DFT results

zinc-blende magnesium sulfide by r2SCAN meta-GGA -> gap slope with pressure 88.8 meV/GPa, calculated gap slope with log volume -5.32 eV, calculated least direct gap slope with log volume -5.32 eV, hydrostatic bulk modulus 59.8 GPa [expt.: MgS (Fm-3m): bulk modulus = 78.9 GPa]
WSe2 (P63/mmc) by full matrix elements in PBEsol, on HSE06's bands -> hole mobility from full matrix elements 660 cm²/(V s)
monoclinic BaAg2SiSe2S2 (C2) by r2SCAN+rVV10 and r2SCAN -> strongest Raman line 308 cm-1, strongest Raman line percent of area 33, strongest Raman line efficiency 850 ×10⁻⁹ per cm per sr, total Raman efficiency 2600 ×10⁻⁹ per cm per sr, mean electronic permittivity 6.17
In3PS3 (Pmn21) by r2SCAN+rVV10 -> volume 26.2 Å³ per atom